Simulation summary

## AlN [F-43m], interstitial N, in the growth that favours it most
r²SCAN with HSE06 band edges results
remark: further charges may be stable
defect formation energy E^f for a mid-gap Fermi level: 5.79 eV

## ilmenite-type ZnSnO3 [R-3, no. 148], O-site vacancy (VO), optimal growth conditions for forming the defect
r²SCAN with HSE06 band edges results
remark: further charges may be stable
defect formation energy E^f for a mid-gap Fermi level: -0.33 eV

## tetragonal Li8N2Te [I41md, no. 109], F substitutional on Te (FTe), optimal growth conditions for forming the defect
r²SCAN with HSE06 band edges results
defect formation energy E^f for a mid-gap Fermi level: 1.21 eV

## Zn3TeSe2 [Cc], Zn vacancy, site 4a at 0.02 0.24 0.5, in the growth that favours it most
r²SCAN+rVV10 with HSE06 band edges results
defect formation energy E^f for a mid-gap Fermi level: 0.98 eV

## tetragonal AgInTe2 [I-42d, no. 122], Sn substitutional on In (SnIn), optimal growth conditions for forming the defect
r²SCAN+rVV10 with HSE06 band edges results
defect formation energy E^f for a mid-gap Fermi level: 0.51 eV

## tetragonal Cs3ZnH5 [I4/mcm, no. 140], Cu substitutional on Zn (CuZn), reservoirs: phases into which the host would decompose
r²SCAN with HSE06 band edges results
defect formation energy E^f for a mid-gap Fermi level: 1.09 eV

## α-As2Se3, Cu interstitial (Cu_i), optimal growth conditions for forming the defect
r²SCAN+rVV10 with HSE06 band edges results
defect formation energy E^f for a mid-gap Fermi level: 0.51 eV

## tetragonal Sr2CaBN3 [P4/mmm, no. 123], Ca-on-Sr antisite defect (CaSr), optimal growth conditions for forming the defect
r²SCAN with HSE06 band edges results
defect formation energy E^f for a mid-gap Fermi level: 0.00 eV

## delafossite AgGaO2 [R-3m, no. 166], O self-interstitial (O_i), reservoirs: phases into which the host would decompose
r²SCAN with HSE06 band edges results
defect formation energy E^f for a mid-gap Fermi level: 3.16 eV

## tetragonal BeCN2 [I-42d, no. 122], Al substitutional on Be (AlBe), reservoirs: phases into which the host would decompose
r²SCAN with HSE06 band edges results
defect formation energy E^f for a mid-gap Fermi level: 1.59 eV

## ZnSnSbAs [Cc], Sb vacancy, in the growth that favours it most
r²SCAN+rVV10 with HSE06 band edges results
defect formation energy E^f for a mid-gap Fermi level: 1.47 eV

## aragonite CaCO3 [Pnma, no. 62], La substitutional on Ca (LaCa), optimal growth conditions for forming the defect
r²SCAN with HSE06 band edges results
remark: further charges may be stable
defect formation energy E^f for a mid-gap Fermi level: 0.20 eV

## tetragonal Zn2GeSiN4 [I-4, no. 82], Ge-site vacancy (VGe), reservoirs: phases into which the host would decompose
r²SCAN with HSE06 band edges results
remark: further charges may be stable
defect formation energy E^f for a mid-gap Fermi level: 7.91 eV

## monoclinic Sr2Bi2O2Se3 [C2/m, no. 12], Sn substitutional on Bi (SnBi), optimal growth conditions for forming the defect
r²SCAN with HSE06 band edges results
remark: further charges may be stable
defect formation energy E^f for a mid-gap Fermi level: 0.75 eV

## RhSbAs [P21/c], Sn on As's site, in the growth that favours it most
r²SCAN with HSE06 band edges results
defect formation energy E^f for a mid-gap Fermi level: 0.58 eV

## Ag2SnTeS2 [Imm2], Tb-on-Ag substitution, in the growth that favours it most
r²SCAN+rVV10 with HSE06 band edges results
remark: further charges may be stable
defect formation energy E^f for a mid-gap Fermi level: 1.65 eV

## monoclinic Hg2(AsO4)F [C2/c, no. 15], O-site vacancy (VO), at (0.14, 0.3, 0.36), Wyckoff 8f, μi from equilibrium with the crystal's decomposition phases
r²SCAN with HSE06 band edges results
remark: further charges may be stable
defect formation energy E^f for a mid-gap Fermi level: 0.72 eV

## 2H-GaP, O substitutional on P (OP), optimal growth conditions for forming the defect
r²SCAN with HSE06 band edges results
defect formation energy E^f for a mid-gap Fermi level: 2.25 eV

## BS2 [P21/c], F on S's site, site 4e at 0.39 0.74 0.78, in the growth that favours it most
r²SCAN+rVV10 with HSE06 band edges results
defect formation energy E^f for a mid-gap Fermi level: 1.47 eV

## tetragonal Ba2HfSe2S2 [I4/mmm, no. 139], Tb substitutional on Ba (TbBa), optimal growth conditions for forming the defect
r²SCAN+rVV10 with HSE06 band edges results
defect formation energy E^f for a mid-gap Fermi level: -0.01 eV

## tetragonal CuGa3As2Se2 [P-4m2, no. 115], Mg substitutional on Ga (MgGa), Wyckoff position 2f (0.5, 0.5, 0.25), growth conditions most favorable for the defect
r²SCAN with HSE06 band edges results
defect formation energy E^f for a mid-gap Fermi level: 0.70 eV

## tetragonal MgGa2SnAs4 [I-42m, no. 121], Sn-site vacancy (VSn), optimal growth conditions for forming the defect
r²SCAN+rVV10 with HSE06 band edges results
remark: further charges may be stable
defect formation energy E^f for a mid-gap Fermi level: 2.73 eV

## rhombohedral AgTaO3 [R-3c, no. 167], O self-interstitial (O_i), reservoirs: phases into which the host would decompose
r²SCAN with HSE06 band edges results
defect formation energy E^f for a mid-gap Fermi level: 1.80 eV

## SrZr(PO4)2 [P-1], interstitial H, in the growth that favours it most
r²SCAN with HSE06 band edges results
defect formation energy E^f for a mid-gap Fermi level: 1.00 eV

## tetragonal YZnAsO [P4/nmm, no. 129], C substitutional on As (CAs), optimal growth conditions for forming the defect
r²SCAN with HSE06 band edges results
defect formation energy E^f for a mid-gap Fermi level: 2.59 eV

## 2H-MoS2, Ta substitutional on Mo (TaMo), optimal growth conditions for forming the defect
r²SCAN+rVV10 with HSE06 band edges results
defect formation energy E^f for a mid-gap Fermi level: -0.45 eV

## monoclinic InGa2As3 [Cc, no. 9], Tm substitutional on In (TmIn), optimal growth conditions for forming the defect
r²SCAN+rVV10 with HSE06 band edges results
defect formation energy E^f for a mid-gap Fermi level: 2.06 eV

## rock-salt MgS, Cu substitutional on Mg (CuMg), optimal growth conditions for forming the defect
r²SCAN with HSE06 band edges results
defect formation energy E^f for a mid-gap Fermi level: 0.71 eV

## tetragonal SrMg3TiN4 [I41/a, no. 88], Li substitutional on Sr (LiSr), optimal growth conditions for forming the defect
r²SCAN with HSE06 band edges results
remark: further charges may be stable
defect formation energy E^f for a mid-gap Fermi level: 1.29 eV

## Mg2InPN4 [Pmn21], Pr-on-In substitution, in equilibrium with the phases into which the crystal would decompose
r²SCAN with HSE06 band edges results
defect formation energy E^f for a mid-gap Fermi level: 0.48 eV

## tetragonal Cu2MgSnS4 [I-42m, no. 121], Mg-site vacancy (VMg), optimal growth conditions for forming the defect
r²SCAN with HSE06 band edges results
remark: further charges may be stable
defect formation energy E^f for a mid-gap Fermi level: 1.50 eV

## kyanite (Al2SiO5), Al-site vacancy (VAl), 2i site at (0.04, 0.32, 0.3), under the growth conditions most favorable for the defect
r²SCAN with HSE06 band edges results
remark: further charges may be stable
defect formation energy E^f for a mid-gap Fermi level: 1.81 eV